First-principles data

formula; symmetry; theory; remark; result
V5O8(PO4)3; P4/n; HSE06 hybrid DFT; -; total magnetic moment per formula unit 0.00 μB
Fe2P; P-62m; r2SCAN meta-GGA; -; magnetic moment 3.13 μB/formula unit
Cu2PtO4; C2/m; r2SCAN+U; -; total spin moment 0.00 μB/formula unit
K2LiFe3P4; Ibam; r2SCAN+rVV10; -; net moment 0.00 μB/formula unit
beta-PaH3; -; r2SCAN meta-GGA; -; magnetic moment per formula unit 1.63 μB
BaNdV2O5; P4/mmm; GGA-PBEsol; another spin order may be lower; magnetic moment 3.59 μB per formula unit
Ca2TiWO6; P21/c; r2SCAN+U+rVV10; -; magnetic moment 0.00 μB per formula unit
K3NaCr2F12; P-4m2; PBE+U; another spin order may be lower; total magnetic moment 4.00 μB per formula unit
TlNi3O6; C2/m; r2SCAN meta-GGA; -; net moment 0.00 μB/formula unit
MnPd2PtNi4; P4/mmm; vdW-DF-cx; another spin order may be lower; magnetic moment 6.58 μB per formula unit
Tl2CoSnTe4; I-42m; HSE06 hybrid DFT; -; total magnetic moment 0.00 μB per formula unit
ScRh3B; Pm-3m; r2SCAN+rVV10; -; magnetic moment 0.00 μB/formula unit
Cu2MnTe2; F-43m; r2SCAN+rVV10; -; total spin moment per formula unit 0.00 μB
RbLiRhF6; P312; r2SCAN+rVV10; -; net magnetic moment 1.00 μB per formula unit
Mn2PdPtNi4; Pmm2; DFT-LDA; another spin order may be lower; total spin moment 8.76 μB per formula unit
CdCl2-type NiI2; R-3m; DFT-LDA; -; net magnetic moment 0.00 μB per formula unit
NiMn2V3(PO4)6; R3; r2SCAN+U; -; total magnetic moment 3.00 μB/formula unit
Rb2CuScCl6; Fm-3m; r2SCAN+rVV10; -; net moment per formula unit 0.00 μB
ScAlCO; P63mc; r2SCAN meta-GGA; -; total magnetic moment 0.00 μB/formula unit
L21 MnRh2Al; -; DFT-LDA; other calculations of this phase find no net moment; magnetic moment 4.06 μB per formula unit
full-Heusler Co2FeSi; -; PBEsol+SOC; -; net magnetic moment per formula unit 5.18 μB
Sr2HfRuO6; P4/mcc; GGA-PBEsol; -; magnetic moment 0.00 μB/formula unit
Ba3Rh2Zn7; I4/mmm; r2SCAN meta-GGA; -; total spin moment 0.00 μB per formula unit
MoTc4AlSi2; I4/mcm; r2SCAN meta-GGA; -; magnetic moment per formula unit 0.00 μB